DFT results

Formula  Symmetry  Theory  Result
Ba2CaSeO6  Fm-3m  GGA-PBEsol  lowest optical phonon frequency at Γ (imaginary shown as negative) 111.8 cm-1; average linear CTE at room temperature 11.08 ppm/°C; mean Gruneisen parameter ⟨γ⟩ (300 K) 1.681; Cp (300 K) 202.6 J/(mol K); entropy at 298.15 K 222.6 J/(mol K)
Al3BP2As2  No. 25  GGA-PBEsol  lowest optical phonon frequency at Γ (imaginary shown as negative) 71.16 cm-1; average linear CTE at room temperature 3.588 ppm/°C; mean Gruneisen parameter ⟨γ⟩ (300 K) 0.540; Cp (300 K) 165.44 J/(mol K); entropy at 298.15 K 180.00 J/(mol K)
Ca2SrS3  No. 164  PET-OMAD-S (machine-learned potential)  lowest optical phonon frequency at Γ (imaginary shown as negative) 104.4 cm-1; average linear CTE at room temperature 13.97 ppm/°C; CTE perpendicular to c at room temperature 13.16 ppm/°C; linear expansion coefficient α∥c at room temperature 15.59 ppm/°C; mean Gruneisen parameter ⟨γ⟩ (300 K) 1.456; Cp (300 K) 142.32 J/(mol K)
Ir3Ru  No. 47  GGA-PBEsol  lowest optical phonon frequency at Γ (imaginary shown as negative) 135.9 cm-1; average linear CTE at room temperature 6.214 ppm/°C; mean Gruneisen parameter ⟨γ⟩ (300 K) 2.444; Cp (300 K) 98.68 J/(mol K); entropy at 298.15 K 133.76 J/(mol K)